DFT results

HSE06 run on Al2In2PAs3 [C2/m] finished: unit cell volume = 318.0 Å³, number of formula units Z = 2
rigid-ion Morse (force field) run on HP-clinoenstatite magnesium metasilicate finished: unit cell volume = 441.7 Å³, number of formula units Z = 8, volume per atom = 11.04 Å³
PBEsol run on Ru2PtNi [P3m1] finished: volume of the unit cell (Z = 1) = 52.68 Å³
r2SCAN run on IrAsF6 [R-3] finished: unit cell volume (hexagonal axes, Z = 3) = 315.2 Å³, volume per atom = 13.13 Å³